First-principles data

CH2ClF [P21], pressure: 2 GPa | HSE06+D3 | lowest ω_opt(Γ) (< 0 if imaginary) 67.70 1/cm
RbGa7 [R-3m] | DFT-r2SCAN | ε′(633 nm) 8.5 | ε2 at 633 nm 36
palladium tin sulfide PdSnS [Pca21], 600 K | DFT-r2SCAN | 50% quantile of the κL-weighted phonon frequency distribution 48 1/cm | 90% quantile of the κL-weighted phonon frequency distribution 91 1/cm
CaLa2F8 [C2/m] | DFT-r2SCAN | cv at 298 K 0.517 kJ/(kg K)
LaSi2 on GaSb(001) | DFT-r2SCAN | interface energy -0.908 J/m²
strontium magnesium sulfide SrMg2S3 [P-3m1], antisite strontium on the magnesium sublattice | r²SCAN with HSE06 band edges | trap level Et − Ev (+/0) 0.17 eV | trap depth Ec − Et (+/0) 3.37 eV
titanium telluride Ti3Te [I-4] | DFT-r2SCAN | avg. Bader charge (Ti) 0.59 e | avg. Bader charge (Te) -1.77 e
Y4CoAl intermetallic [C2/c] | DFT-r2SCAN | closest Y–Co contact distance 2.76 angstrom | closest Y–Al contact distance 3.12 angstrom